## rubidium thallium scandium bromide Rb$_{2}$TlScBr$_{6}$ in Fm-3m
DFT-HSE06 results
calculated least direct gap: 3.85 eV